Calculated properties

Within SevenNet-0 (machine-learned potential), tetragonal GeNNiSr [P4/nmm] is found to have an E_f of -0.5 eV per atom.